Calculated properties

| formula | space group | system | lab value | method | remark | result |
|---|---|---|---|---|---|---|
| NiI$_3$ | R$\bar{3}$ | two-dimensional crystal, layer number N = 1 | - | PBEsol+DMFT | - | Sommerfeld constant 33.184 mJ/(mol K²) |
| Nb$_2$RuMo | Pmmm | - | - | PET-OMAD-S (machine-learned potential) | - | lowest Γ-point phonon frequency excluding acoustic modes (imaginary reported as negative) 108.5 cm^-1; mean linear thermal expansivity at 300 K 6.850 10⁻⁶/K; average Grüneisen parameter at 300 K 1.816; constant-pressure heat capacity at 300 K 95.36 J/(mol K); standard entropy at 298.15 K 128.60 J/(mol K) |
| MgFe2O4 | Cmcm | - | MgFe2O4 (magnesioferrite, Fd-3m): heat capacity = 137.78 J/(mol K) (298 K) | r2SCAN+U | - | C$_v$(50 K) 12.6 J/(mol K); C$_v$(100 K) 46.2 J/(mol K); C$_v$(200 K) 105.0 J/(mol K); C$_v$(298 K) 135.1 J/(mol K); C$_v$(600 K) 163.1 J/(mol K); C$_v$(1000 K) 170.1 J/(mol K) |
| Bi2CoRhO6 | P21/c | - | - | r2SCAN+U | - | energy above hull (E$_{hull}$) 49 meV per atom; electronic DOS g(E$_F$) 0.25 per eV per atom; γ$_{band}$ 5.9 mJ/(mol K²); mass density 9.16 g/cm^3; SOC-corrected formation energy -1.133 eV atom⁻¹ |
| SrAuSn$_3$ | I4mm | - | - | DFT (r2SCAN) | - | energy above hull (E$_{hull}$) 46 meV per atom; E$_{coh}$ per atom 3.44 eV atom⁻¹; electronic DOS g(E$_F$) 0.27 per eV per atom; γ$_{band}$ 3.15 mJ/(mol K²); mass density 7.66 g/cm^3; SOC-corrected formation energy -0.451 eV atom⁻¹ |
| Zr$_4$AuC$_2$ | Cmcm | - | - | DFT (r2SCAN) | - | energy above hull (E$_{hull}$) 38 meV per atom; E$_{coh}$ per atom 6.71 eV atom⁻¹; electronic DOS g(E$_F$) 0.55 per eV per atom; γ$_{band}$ 9.03 mJ/(mol K²); mass density 8.28 g/cm^3; SOC-corrected formation energy -0.814 eV atom⁻¹ |
| YNiIn$_2$ | Cmcm | - | - | DFT (r2SCAN) | - | C$_v$(50 K) 38.4 J/(mol K); C$_v$(100 K) 74.4 J/(mol K); C$_v$(200 K) 92.4 J/(mol K); C$_v$(298 K) 96.4 J/(mol K); C$_v$(600 K) 98.8 J/(mol K); C$_v$(1000 K) 99.6 J/(mol K) |
| Tl-2212 (Ba$_2$CaCu$_2$Tl$_2$O$_8$) | - | - | - | PBEsol+DMFT | - | Sommerfeld constant 4.83 mJ/(mol K²) |
| Cs$_2$Rb$_3$KI$_6$ | C2/m | - | - | r2SCAN+rVV10 | - | S$_{vib}$ at 50 K 202 J/(mol K); S$_{vib}$ at 100 K 380 J/(mol K); S$_{vib}$ at 200 K 581 J/(mol K); S$_{vib}$ at 298 K 698 J/(mol K); S$_{vib}$ at 600 K 907 J/(mol K); S$_{vib}$ at 1000 K 1060 J/(mol K) |
| MgZr$_3$N | Pm$\bar{3}$m | - | - | PET-OMAD-S (machine-learned potential) | - | lowest Γ-point phonon frequency excluding acoustic modes (imaginary reported as negative) 175.7 cm^-1; mean linear thermal expansivity at 300 K 7.126 10⁻⁶/K; average Grüneisen parameter at 300 K 1.304; constant-pressure heat capacity at 300 K 110.40 J/(mol K); standard entropy at 298.15 K 139.45 J/(mol K) |
| CdTlSb | Pnma | - | - | r2SCAN+rVV10 | - | energy above hull (E$_{hull}$) 0.0 meV per atom; E$_{coh}$ per atom 2.27 eV atom⁻¹; electronic DOS g(E$_F$) 0.015 per eV per atom; γ$_{band}$ 0.09 mJ/(mol K²); mass density 8.46 g/cm^3; SOC-corrected formation energy -0.076 eV atom⁻¹ |
| YMnCoGe$_2$ | I$\bar{4}$m2 | - | - | DFT (r2SCAN) | - | energy above hull (E$_{hull}$) 12 meV per atom; E$_{coh}$ per atom 4.53 eV atom⁻¹; electronic DOS g(E$_F$) 0.12 per eV per atom; γ$_{band}$ 1.40 mJ/(mol K²); mass density 6.89 g/cm^3 |
| InSiP | R3m | - | - | PET-OMAD-S (machine-learned potential) | - | standard entropy at 298.15 K 84.12 J/(mol K) |
| NiFeIrO$_6$ | P$\bar{3}$1c | - | - | r2SCAN+U | - | energy above hull (E$_{hull}$) 139 meV per atom; electronic DOS g(E$_F$) 0.36 per eV per atom; γ$_{band}$ 7.65 mJ/(mol K²); mass density 7.17 g/cm^3; SOC-corrected formation energy -1.020 eV atom⁻¹ |
| ScHfNiRh | F$\bar{4}$3m | - | - | DFT (r2SCAN) | - | energy above hull (E$_{hull}$) 97 meV per atom; E$_{coh}$ per atom 5.81 eV atom⁻¹; electronic DOS g(E$_F$) 0.75 per eV per atom; γ$_{band}$ 7.04 mJ/(mol K²); mass density 9.75 g/cm^3; SOC-corrected formation energy -0.695 eV atom⁻¹ |
| rock-salt HfN | Fm-3m | - | standard entropy = 45.66 J/(mol K) (298 K) | r2SCAN+rVV10, harmonic | - | high-to-low edge ratio of the lowest-lying vibrational band gap at the r2SCAN level (1 if no gap opens) 2.73; zero-point energy (r2SCAN) 59.2 meV per atom; S$_{vib}$(298 K, r2SCAN) 45.8 J/(mol K) |
| Sc3IrPd2 | P4/mmm | - | - | DFT (r2SCAN) | - | energy above hull (E$_{hull}$) 13 meV per atom; E$_{coh}$ per atom 5.55 eV atom⁻¹; electronic DOS g(E$_F$) 0.52 per eV per atom; γ$_{band}$ 7.44 mJ/(mol K²); mass density 8.59 g/cm^3; SOC-corrected formation energy -0.975 eV atom⁻¹ |
| Mg2NiWO6 | R3 | - | - | r2SCAN+U | - | S$_{vib}$ at 50 K 7 J/(mol K); S$_{vib}$ at 100 K 32 J/(mol K); S$_{vib}$ at 200 K 102 J/(mol K); S$_{vib}$ at 298 K 168 J/(mol K); S$_{vib}$ at 600 K 316 J/(mol K); S$_{vib}$ at 1000 K 436 J/(mol K) |
| Ca$_4$FeNi$_2$C$_5$ | C2/m | - | - | PBEsol+DMFT | not the ground state | Sommerfeld constant 48.26 mJ/(mol K²) |
| CoRhAs | Pnma | - | - | r2SCAN, harmonic, at constant volume | - | C$_v$ (r2SCAN, harmonic, T = 298 K) 69.9 J/(mol K) |
| Au$_7$Sb$_3$ | Immm | - | - | DFT (r2SCAN) | - | energy above hull (E$_{hull}$) 56 meV per atom; E$_{coh}$ per atom 3.13 eV atom⁻¹; electronic DOS g(E$_F$) 0.38 per eV per atom; γ$_{band}$ 8.9 mJ/(mol K²); mass density 13.27 g/cm^3; SOC-corrected formation energy 0.033 eV atom⁻¹ |
| MoS$_2$ | P4$_2$/mnm | - | - | PBEsol+DMFT | - | Sommerfeld constant 5.166 mJ/(mol K²) |
| non-crystalline ZrO$_2$–HfO$_2$–Y$_2$O$_3$ (57.1 mol% ZrO$_2$, 28.6 mol% HfO$_2$, 14.3 mol% Y$_2$O$_3$) | - | - | - | r2SCAN+rVV10 | a learned potential made the glass | vibrational entropy at 300 K 2.38 k_B per atom; zero-point energy 66.0 meV per atom |
| HfCd | P4/nmm | - | - | DFT-PBEsol | - | lowest Γ-point phonon frequency excluding acoustic modes (imaginary reported as negative) 74.97 cm^-1; mean linear thermal expansivity at 300 K 12.30 10⁻⁶/K; average Grüneisen parameter at 300 K 1.749; constant-pressure heat capacity at 300 K 50.64 J/(mol K); standard entropy at 298.15 K 87.72 J/(mol K) |
| TiIrPtGa | I-4m2 | - | - | DFT (r2SCAN) | - | energy above hull (E$_{hull}$) 0.0 meV per atom; E$_{coh}$ per atom 5.98 eV atom⁻¹; electronic DOS g(E$_F$) 0.11 per eV per atom; γ$_{band}$ 1.04 mJ/(mol K²); mass density 14.38 g/cm^3; SOC-corrected formation energy -0.875 eV atom⁻¹ |
| NiGe$_3$Se$_2$Te$_2$ | Cm | fixed SnGe$_3$Se$_2$Te$_2$ cell | - | PBEsol+DMFT | - | Sommerfeld constant 20.920 mJ/(mol K²) |
| LaMgSi$_3$ | Cmcm | - | - | DFT (r2SCAN) | - | energy above hull (E$_{hull}$) 101 meV per atom; E$_{coh}$ per atom 4.33 eV atom⁻¹; electronic DOS g(E$_F$) 0.45 per eV per atom; γ$_{band}$ 5.35 mJ/(mol K²); mass density 3.99 g/cm^3 |
| SrFe$_2$B$_6$ | Immm | - | - | DFT (r2SCAN) | - | energy above hull (E$_{hull}$) 143 meV per atom; E$_{coh}$ per atom 5.64 eV atom⁻¹; electronic DOS g(E$_F$) 0.22 per eV per atom; γ$_{band}$ 4.68 mJ/(mol K²); mass density 5.23 g/cm^3 |
| BaGa$_2$As$_2$O$_7$ | R32 | - | - | DFT (r2SCAN) | - | C$_v$(50 K) 66 J/(mol K); C$_v$(100 K) 122 J/(mol K); C$_v$(200 K) 191 J/(mol K); C$_v$(298 K) 230 J/(mol K); C$_v$(600 K) 276 J/(mol K); C$_v$(1000 K) 290 J/(mol K) |
| HgVSeS | R3m | - | - | r2SCAN+rVV10 | - | energy above hull (E$_{hull}$) 113 meV per atom; E$_{coh}$ per atom 3.57 eV atom⁻¹; electronic DOS g(E$_F$) 0.35 per eV per atom; γ$_{band}$ 3.28 mJ/(mol K²); mass density 7.22 g/cm^3; SOC-corrected formation energy -0.691 eV atom⁻¹ |
| RaCrS$_3$ | P6$_3$/mmc | - | - | DFT (r2SCAN) | - | energy above hull (E$_{hull}$) 55 meV per atom; E$_{coh}$ per atom 4.18 eV atom⁻¹; electronic DOS g(E$_F$) 0.99 per eV per atom; γ$_{band}$ 11.70 mJ/(mol K²); mass density 5.39 g/cm^3; SOC-corrected formation energy -1.421 eV atom⁻¹ |
| Ti3Fe3AsP2 | P-62m | - | - | PBEsol+DMFT | - | Sommerfeld constant 27.918 mJ/(mol K²) |